DFT results

1. Ba2(OH)2IBr [P3m1]: r2SCAN hole effective mass m<sub>h</sub>* in the (001) plane 1.4 mₑ
2. monoclinic Br6K2Na3Rb [C2/m, monoclinic]: r2SCAN+rVV10 effective mass of holes in a direction inclined at 26° to [10−1] 3.2 mₑ, hole effective mass along [010] 3.4 mₑ, effective mass of holes in a direction inclined at 16° to [101] 3.5 mₑ
3. low-temperature tetragonal Pr<sub>2</sub>NiO<sub>4</sub>: r2SCAN+U hole effective mass m<sub>h</sub>* in the (001) plane 0.76 mₑ
4. Fr<sub>2</sub>UO<sub>2</sub>S<sub>2</sub> [C2/m, no. 12]: r2SCAN+rVV10 hole effective mass m<sub>h</sub>* at 5° from [100] 1.8 mₑ, hole effective mass along [010] 3.2 mₑ, hole effective mass at 5° from the normal to the ab plane 9.2 mₑ
5. NaPbMnBr<sub>5</sub> [C2/c, no. 15]: r2SCAN+U+rVV10 m* of holes at 8° from the c-axis 0.94 mₑ, hole effective mass at 8° from the a* axis 5.4 mₑ, hole effective mass along [010] 5.7 mₑ
6. Li<sub>2</sub>CdZrSe<sub>4</sub> [P2/m, no. 10]: r2SCAN hole effective mass along [010] 0.27 mₑ, m* of holes at 8° from the c-axis 1.2 mₑ, hole effective mass at 8° from the a* axis 5.8 mₑ
7. OsSi<sub>4</sub>As<sub>4</sub> [P1, no. 1]: r2SCAN effective mass of holes in a direction inclined at 20° to [1−11] 0.64 mₑ, effective mass of holes in a direction inclined at 8° to [111] 1.2 mₑ, effective mass of holes in a direction inclined at 20° to [10−1] 1.7 mₑ
8. K<sub>2</sub>Au<sub>2</sub>NpSe<sub>4</sub> [C2/m, no. 12]: r2SCAN+rVV10 hole effective mass along [010] 0.34 mₑ, effective mass of holes in a direction inclined at 2° to [10−1] 5.8 mₑ, hole effective mass at 24° from the normal to the ab plane 12 mₑ
9. Mg<sub>5</sub>CoO<sub>6</sub> [C2/m, no. 12]: r2SCAN+U hole effective mass at 8° from the normal to the ab plane 4.4 mₑ, hole effective mass along [010] 5.6 mₑ, hole effective mass m<sub>h</sub>* at 8° from [100] 12 mₑ
10. Cs3Y2(NH2)9 [R-3c]: r2SCAN hole effective mass m<sub>h</sub>* in the (001) plane 7.0 mₑ, hole eff. mass (c direction) 3.7 mₑ
11. CaRu<sub>2</sub>O<sub>6</sub> [Pnma, no. 62]: r2SCAN hole effective mass along [010] 2.5 mₑ, m<sub>h</sub>* along a 3.3 mₑ, hole eff. mass (c direction) 8.1 mₑ
12. KYVCl<sub>6</sub> [P-31c, no. 163]: r2SCAN+U+rVV10 hole effective mass m<sub>h</sub>* in the (001) plane 44 mₑ, hole eff. mass (c direction) 48 mₑ
13. Sr<sub>2</sub>NpN<sub>3</sub> [Cmc2<sub>1</sub>, no. 36]: r2SCAN hole effective mass along [010] 0.86 mₑ, hole eff. mass (c direction) 1.5 mₑ
14. Ca<sub>3</sub>CoRhO<sub>6</sub> [C2/c, no. 15]: r2SCAN+U effective mass of holes in a direction inclined at 16° to [10−1] 2.9 mₑ, effective mass of holes in a direction inclined at 2° to [101] 9.1 mₑ, hole effective mass along [010] 19 mₑ
15. Na<sub>2</sub>TlAlF<sub>6</sub> [R3, no. 146]: r2SCAN hole effective mass m<sub>h</sub>* in the (001) plane 7.1 mₑ, hole eff. mass (c direction) 19 mₑ
16. monoclinic Cl3CsKTl [P21/m, monoclinic]: r2SCAN+rVV10 hole effective mass along [010] 6.8 mₑ, effective mass of holes in a direction inclined at 2° to [10−1] 7.0 mₑ, effective mass of holes in a direction inclined at 25° to [101] 14 mₑ
17. K<sub>3</sub>InPa<sub>2</sub>Te<sub>6</sub> [C2/m, no. 12]: r2SCAN+rVV10 hole effective mass at 2° from the normal to the ab plane 1.1 mₑ, hole effective mass along [010] 2.7 mₑ, hole effective mass m<sub>h</sub>* at 2° from [100] 4.3 mₑ
18. BaAg<sub>2</sub>ZnF<sub>6</sub> [P2<sub>1</sub>/c, no. 14]: r2SCAN hole effective mass along [010] 4.5 mₑ, hole effective mass m<sub>h</sub>* at 19° from [100] 7.0 mₑ, hole effective mass at 19° from the normal to the ab plane 42 mₑ
19. ordered Cd<sub>0.5</sub>Zn<sub>0.5</sub>CoF<sub>4</sub> [Cmmm, no. 65]: r2SCAN+U m<sub>h</sub>* along a 37 mₑ
20. C10H11CrNO2 [P21/m]: r2SCAN+rVV10 effective mass of holes along c* 44 mₑ
21. InVSbO<sub>6</sub> [C2/c, no. 15]: r2SCAN+U hole effective mass along [010] 4.9 mₑ, m* of holes at 18° from the c-axis 5.0 mₑ, hole effective mass at 18° from the a* axis 10 mₑ
22. Rb2TiPoS2 [Cmcm]: r2SCAN+rVV10 hole effective mass along [010] 0.38 mₑ, hole eff. mass (c direction) 0.96 mₑ, m<sub>h</sub>* along a 18 mₑ
23. Cs<sub>4</sub>H<sub>2</sub>ClF [Imma, no. 74]: r2SCAN+rVV10 hole effective mass along [010] 6.2 mₑ, hole eff. mass (c direction) 29 mₑ, m<sub>h</sub>* along a 33 mₑ
24. ordered CsK<sub>0.5</sub>Li<sub>0.5</sub>Se [Ibam, no. 72]: r2SCAN+rVV10 hole eff. mass (c direction) 0.84 mₑ, m<sub>h</sub>* along a 7.3 mₑ, hole effective mass along [010] 9.1 mₑ
25. BaPbF<sub>6</sub> [R-3m, no. 166]: r2SCAN hole effective mass m<sub>h</sub>* in the (001) plane 2.4 mₑ, hole eff. mass (c direction) 16 mₑ
26. GdInI<sub>6</sub> [C2, no. 5]: r2SCAN+rVV10 effective mass of holes in a direction inclined at 6° to [101] 0.69 mₑ, effective mass of holes in a direction inclined at 6° to [10−1] 2.4 mₑ, hole effective mass along [010] 4.3 mₑ
27. Ac2In(SH)S4 [Cmc21]: r2SCAN hole eff. mass (c direction) 0.78 mₑ, hole effective mass along [010] 1.9 mₑ, m<sub>h</sub>* along a 2.0 mₑ
28. CsAlP<sub>2</sub>Se<sub>2</sub>S<sub>5</sub> [C2, no. 5]: r2SCAN+rVV10 effective mass of holes in a direction inclined at 20° to [10−1] 1.7 mₑ, hole effective mass along [010] 2.7 mₑ, effective mass of holes in a direction inclined at 6° to [101] 3.2 mₑ
29. C10H12N2O2S [P-1]: r2SCAN+rVV10 effective mass of holes in a direction inclined at 2° to [011] 5.3 mₑ
30. Rb3SmTb2Te6 [C2/m]: r2SCAN+rVV10 m<sub>h</sub>* along a 0.38 mₑ, hole effective mass along [010] 0.38 mₑ, effective mass of holes along c* 2.5 mₑ
31. Na<sub>3</sub>NpCl<sub>6</sub> [R-3, no. 148]: r2SCAN+rVV10 hole eff. mass (c direction) 13 mₑ
32. K<sub>2</sub>InVBr<sub>6</sub> [P-1, no. 2]: r2SCAN+U+rVV10 hole effective mass m<sub>h</sub>* at 9° from [100] 0.26 mₑ, effective mass of holes in a direction inclined at 4° to [01−1] 0.89 mₑ, effective mass of holes in a direction inclined at 13° to [111] 1.4 mₑ